First-principles data

With r2SCAN meta-GGA, we obtain for orthorhombic SrBiO2Cl in Cmcm a Pugh's ratio B/G of 2.51, a longitudinal acoustic velocity of 3.41 km s⁻¹, a speed of sound (transverse waves) of 1.74 km s⁻¹, an average speed of sound of 1.95 km s⁻¹, a Debye temperature θD of 213 K and a lower limit of lattice thermal conductivity of 0.52 W m⁻¹ K⁻¹.

Calculations on ScVMn4 in R3m with r2SCAN meta-GGA yield a net magnetization of 0.65 μ_B/atom.

With DFT (PBEsol), we obtain for Sn substituting for Pd in Pd6S in P-31c (1 in 36) a near-Fermi-level density of states (DOS, window half-width ≈ 0.4 eV) of 0.608 states/eV per atom.

With HSE06 hybrid DFT, we obtain for monoclinic Li4RhSnO6 in C2 a largest absolute integrated magnetization in any Rh atomic sphere of 0.58 μ_B and a largest absolute integrated magnetization in any O atomic sphere of 0.11 μ_B.

With r2SCAN+U, we obtain for cubic Ba2TaMoO6 in Fm-3m an energy separation to the next valence band of the same spin of 0.43 eV.

With HSE06 hybrid DFT, we obtain for Al2TiO5 in Pbam a computed E_gap of 3.02 eV.

Calculations on rhombohedral Cd3Zn2S4Se in R3m (-1% axial strain in the [11-20] direction) with HSE06 hybrid DFT yield a lowest zone-center optical phonon frequency (negative if imaginary) of 28.92 1/cm.

Calculations on triclinic C26H34Br4Ru2 in P-1 with r2SCAN+rVV10 yield a Bader volume averaged over Ru sites of 14.8 Å^3, a Bader volume averaged over C sites of 9.8 Å^3, a Bader volume averaged over H sites of 6.7 Å^3 and a Bader volume averaged over Br sites of 36.3 Å^3.

With HSE06 hybrid DFT, we obtain for monoclinic NaPb2OsO6 in P2_1/c a computed single-spin-channel band gap of 1.13 eV.

Calculations on tetragonal ScHfAg4 in P4/mmm with r2SCAN meta-GGA yield a resistivity × MFP, worst axis of 83.6 ×10⁻¹⁶ Ω m².

With r2SCAN+U, we obtain for rhombohedral FeSO3 (iron(II) sulfite) in R-3 (300 K) a frequency below which phonons contribute 50% of κL of 54 1/cm and a frequency below which phonons contribute 90% of κL of 144 1/cm.

Calculations on stillwellite-type BaBAsO5 with r2SCAN meta-GGA yield a Pugh's ratio B/G of 1.90, a longitudinal acoustic velocity of 5.59 km s⁻¹, a speed of sound (transverse waves) of 3.11 km s⁻¹, an average speed of sound of 3.47 km s⁻¹, a Debye temperature θD of 431 K and a lower limit of lattice thermal conductivity of 1.1 W m⁻¹ K⁻¹.